compound & symmetry & method & result \\
\hline
Au₃NiCu₄Sn₄ & Amm2 & GGA-PBEsol & unit-cell volume (24 atoms) 406.6 Å³ \\
Ni₂₇CdSi₂₆ & Pm3̄m & r²SCAN & unit-cell volume 597.8 Å³; number of formula units Z 1; volume per atom 11.07 Å³ \\
Y₄Se₃ & R3̄m & r2SCAN+rVV10 & unit-cell volume (hexagonal axes) 535.3 Å³; number of formula units Z 3; volume per atom 25.49 Å³ \\
ScTi₅Zn₇ & R3m & GGA-PBEsol & unit-cell volume (hexagonal axes) 594.3 Å³; number of formula units Z 3 \\
CePdP & P63/mmc & AM05 & unit-cell volume (6 atoms) 114.9 Å³; volume per atom 19.15 Å³ \\
rocksalt caesium fluoride & Fm3̄m & PBE+SOC & unit-cell volume (Z = 4) 226.1 Å³ \\
Sc3AlO6 & Ia-3 & r2SCANh & unit-cell volume (Z = 8) 880.8 Å³ \\
Na2CeUTe4 & P2/m & r2SCAN+rVV10 & unit-cell volume (8 atoms) 265.9 Å³ \\
Na2In2GeS6 & Cc & B3LYP & unit-cell volume 1202 Å³; number of atoms in the cell 44 \\
Mn3Ga2O8 & C2/m & r²SCAN & unit-cell volume 280.8 Å³; number of atoms in the cell 26; volume per atom 10.80 Å³ \\
BaBeSi & P6̄m2 & r²SCAN & unit-cell volume 72.66 Å³; number of atoms in the cell 3 \\
Ca2Nb2O7 & P21 & r²SCAN & unit-cell volume (Z = 4) 559.7 Å³; volume per atom 12.72 Å³ \\